Crystal, Symmetry, Functional, Result
Hg2SiS4, "I-42m, no. 121", r2SCAN+rVV10, cell volume (14 atoms) 338.5 Å³; volume per atom 24.18 Å³
RhBiSe, "P2_13, no. 198", GGA-PBEsol, cell volume 247.8 Å³; number of atoms in the cell 12; volume per atom 20.65 Å³
Sr2Pb3GeSb3As, "Cm, no. 8", r²SCAN, cell volume (20 atoms) 649.5 Å³
W5Mo6Al, "Immm, no. 71", r²SCAN, cell volume (Z = 2) 375.6 Å³; volume per atom 15.65 Å³
Mg2ZnSe2Te, "I-4m2, no. 119", PET-OMat-S (machine-learned potential), cell volume 337.3 Å³; number of atoms in the cell 12
Ag3Sb, "Pmm2, no. 25", r²SCAN, cell volume (Z = 1) 78.89 Å³
half-Heusler MnPtSn, F-43m, WC, cell volume 230.1 Å³; number of formula units Z 4; volume per atom 19.17 Å³
Ca2MgFeO6, C2/m, r2SCAN+U, cell volume 217.2 Å³; number of formula units Z 2